Calculated properties

Compound, Space group, System, Functional, Remark, net magnetic moment μ [μB/atom]
Sr2Fe2OS2H2, I4/mmm, -, PBEsol+SOC, -, 0.9
L12 CrNi3, Pm-3m, -2% uniaxial strain along [001], AM05, -, 0.5
ScTaFeRu, F-43m, -, r2SCAN meta-GGA, -, 0.0
PbPr2Sc2O7, I4/mmm, at 2 GPa, GGA-PBEsol, -, 0.3
RbSmO2, R-3m, +0.75% uniaxial strain along [0001], HSE06 hybrid DFT, -, 1.2
V2SnO6, P-31m, -, DFT-LDA, -, 0.2
Zr2Co2FeNi, C2/m, -, MGGAC, -, 0.7
AgCrF4, Pmna, -, r2SCAN+U, -, 0.0
SrGeO3, Pm-3m, -, HSEsol, -, 0.0
BaMnOsO6, P312, -, HSE06 hybrid DFT, -, 0.3
Cu3AsTe4, I-42m, -, r2SCAN+rVV10, -, 0.0
Fe3S2I5, I-4, -, r2SCAN+U+rVV10, -, 0.0
RbAgPuSeS2, P21/m, -, r2SCAN+rVV10, -, 0.7
TlSe-type InGaSe2, I4/mcm, -, r2SCAN+rVV10, -, 0.0
β-Pu2O3, -, -, r2SCAN meta-GGA, -, 2.0
Y2RuO6, C2, -, r2SCAN meta-GGA, the magnetic order is undecided, 0.2
BaCdSe2, Pnma, -, r2SCAN+rVV10, -, 0.0
B5C2N5, P3m1, -, r2SCAN meta-GGA, -, 0.0
TlCaTiCl6, C2/c, -, r2SCAN+U+rVV10, -, 0.1
Sc5P2S4, C2/m, -, r2SCAN meta-GGA, -, 0.0
TiTaNiGa5, P4/mmm, on the lattice of TiTaNiAl5, WC, -, 0.1
Sr2CuIO6, I4/m, -, r2SCAN meta-GGA, -, 0.0
Mg2TaVO6, P21/m, -, r2SCAN+U, -, 0.0
cubic perovskite KMnF3, Pm-3m, -, optB86b-vdW, in its own antiferromagnetic order, 0.0
Pu, P63/mmc, -, r2SCAN meta-GGA, -, 0.0
V2FePt8, C2/m, -, r2SCAN meta-GGA, -, 0.2
Lu2VO5, Cmcm, -, r2SCAN+U, -, 0.0
Nb2VC, P63/mmc, -, optB86b-vdW, -, 0.4
Y4MnS7, Cm, -, r2SCAN meta-GGA, -, 0.0
K2CeU2Se6, C2/m, -, r2SCAN+rVV10, -, 0.5
KLi3Pa2Se6, C2/m, -, r2SCAN+rVV10, -, 0.0
K3Cu2CrCl9, P-3m1, -, r2SCAN+U, -, 0.3